DFT results

crystal, space group, theory, result
Pd2PbGe, "Pmn2_1, orthorhombic", DFT-LDA, cell volume V 142.4 Å³; number of formula units Z 2
ErS, P63/mmc, DFT (PBE), unit cell volume (4 atoms) 89.29 Å³
VTe2, "P-3m1, trigonal", rVV10, conventional cell volume (3 atoms) 79.85 Å³; volume per atom 26.62 Å³
Se8S, "C2, monoclinic", r²SCAN+rVV10, volume of the conventional unit cell (18 atoms) 478.6 Å³; volume per atom 26.59 Å³
BiSb3Se2Te4, "Cm, monoclinic", DFT (PBE), unit cell volume 673.8 Å³; number of formula units Z 2
TaNbSi2N6, P3m1, DFT (r2SCAN), unit cell volume 117.5 Å³; number of atoms in the cell 10
AgTlS2, "P-4m2, tetragonal", hybrid DFT (HSE06), unit-cell volume (Z = 1) 102.7 Å³
InOH, "Pmn2_1, orthorhombic", rev-vdW-DF2, cell volume V 89.46 Å³; number of atoms in the cell 6